Simulation summary

CsNpAgS₃ in Cmcm; PET-OMat-S (machine-learned potential); unit cell volume (24 atoms) 675.7 Å³
Ga₅InP₄As₂ in Cm; GFN1-xTB (tight binding); volume of the conventional unit cell (24 atoms) 557.2 Å³
Ca₃La₂Co₆ in R-3m; r2SCAN+rVV10; unit-cell volume (hexagonal axes) 781.1 Å³; number of formula units Z 3
B₄AsSb₃ in I-42m; PBEsol+D3; conventional cell volume 269.7 Å³; number of formula units Z 2
InAl₃As₂Sb₂ in R3m; PET-MAD-S 1.6 (machine-learned potential); unit cell volume (hexagonal axes) 660.2 Å³; number of formula units Z 3
Ge3Sn in Fm-3m; r2SCAN-L; unit cell volume 339.2 Å³; number of atoms in the cell 16; volume per atom 21.20 Å³
LaSbAl₂O₆ in R3; PET-OMat-S (machine-learned potential); conventional cell volume (hexagonal axes, Z = 3) 337.0 Å³
SnGeSe₄ in C2/m; r2SCAN+D3(BJ); volume of the unit cell 295.4 Å³; number of formula units Z 2
Mg₄SnSiO₈ in P3m1; SevenNet-l3i5+D3(BJ) (machine-learned potential); unit cell volume 158.4 Å³; number of atoms in the cell 14; volume per atom 11.32 Å³
ZnSiCS in P3m1; PET-OMat-S (machine-learned potential); volume of the unit cell 56.96 Å³; number of formula units Z 1
Bi₂InS₄I in C2/m; r2SCAN+rVV10; conventional cell volume (16 atoms) 423.4 Å³
InOCl in Pmmn; rev-vdW-DF2; volume of the conventional unit cell (Z = 2) 118.6 Å³
ullmannite-type PdSbSe; PBEsol; volume of the conventional unit cell 251.5 Å³; number of formula units Z 4; volume per atom 20.96 Å³
Ag2Al2S3Te in C2; HSE06; volume of the conventional unit cell 375.6 Å³; number of formula units Z 2
SrHfO₃ in Imma; PBE; cell volume V (Z = 4) 280.9 Å³
La₂Rh₅Ge₄ in Fmmm; r2SCAN; conventional cell volume 820.2 Å³; number of atoms in the cell 44; volume per atom 18.64 Å³
Al₂GaN₃ in P-3m1; PBEsol; volume of the unit cell 51.90 Å³; number of formula units Z 1
PtNi₂ in P-3m1; EAM (force field); cell volume (Z = 1) 36.11 Å³
LiAuCl₂ in P4/mmm; PBE; volume of the conventional unit cell 75.58 Å³; number of formula units Z 1
C₁₅H₁₅NO₃S in P-1; r2SCAN+rVV10; cell volume V 653.8 Å³; number of atoms in the cell 70
Sc₆IrTe₂ in P-62m; r2SCAN; conventional cell volume (Z = 1) 199.2 Å³
Zn₈HfSn₁₅O₄₀ in Cm; r2SCANh; unit cell volume (128 atoms) 1659 Å³
Rb₂Y₂Te₃S in P3m1; r2SCAN+rVV10; volume of the unit cell (8 atoms) 272.5 Å³; volume per atom 34.06 Å³
PbFCl-type CaBrF in P4/nmm; r2SCAN+rVV10; volume of the conventional unit cell 118.7 Å³; number of atoms in the cell 6; volume per atom 19.79 Å³
TaTi₂NbAl₄ in I4/mmm; PET-OMAD-S (machine-learned potential); cell volume 772.2 Å³; number of formula units Z 6
MgZn₂P₂ in P-3m1; r2SCAN; unit-cell volume (5 atoms) 86.35 Å³
TlPuO in P4/nmm; r2SCAN; volume of the conventional unit cell 131.8 Å³; number of atoms in the cell 6; volume per atom 21.97 Å³
MgZnSe₂ in Pmc2₁; PBEsol; volume of the conventional unit cell 194.0 Å³; number of formula units Z 2
HfSnO₄ in P-4m2; MACE-MPA-0+D3(BJ) (machine-learned potential); volume of the conventional unit cell 67.65 Å³; number of atoms in the cell 6
Sc₂BiAlO₆ in P-6m2; SevenNet-l3i5+D3(BJ) (machine-learned potential); unit-cell volume 128.6 Å³; number of atoms in the cell 10; volume per atom 12.86 Å³
antifluorite Li₂S in Fm-3m; MACE-MPA-0 (machine-learned potential); volume of the conventional unit cell 188.2 Å³; number of formula units Z 4; volume per atom 15.68 Å³
Al₂CoRu in P4/mmm; RPBE; cell volume 51.94 Å³; number of atoms in the cell 4